DFT results

Within r2SCAN and r2SCAN+rVV10, TiZrS6 [Pm, monoclinic] (remark: signs depend on the cell's orientation) is found to have a linear electrooptic coefficient r42 (electronic only) of -1.29 pm/V, a linear electrooptic coefficient r33 (electronic only) of 1.99 pm/V, a linear electrooptic coefficient r51 (electronic only) of -1.10 pm/V, a linear electrooptic coefficient r13 (electronic only) of -0.77 pm/V, a linear electrooptic coefficient r23 (electronic only) of -0.73 pm/V and a linear electrooptic coefficient r62 (electronic only) of 0.05 pm/V. Within DFT-r2SCAN, AlSiP3 [Pnma, orthorhombic] is found to have a phonon free energy at 50 K of 57 meV atom⁻¹, a phonon free energy at 100 K of 56 meV atom⁻¹, a phonon free energy at 200 K of 48 meV atom⁻¹, a phonon free energy at 298 K of 31 meV atom⁻¹, a phonon free energy at 600 K of -58 meV atom⁻¹ and a phonon free energy at 1000 K of -234 meV atom⁻¹. Within DFT-r2SCAN, KTl2InBr4 [P2/m] (-0.8% biaxial strain in the (100) plane) (remark: without LO-TO splitting) is found to have a highest phonon wavenumber at q = 0 (without LO–TO splitting) of 120 1/cm. Within r2SCAN with HSE06's shift, glassy 37Ta2O5·50.7MgO·12.3HfO2 (remark: a learned potential made the glass) is found to have a theoretical band gap energy by the Tauc method of 4.803 eV and a refractive index at a wavelength of 633 nm of 2.010.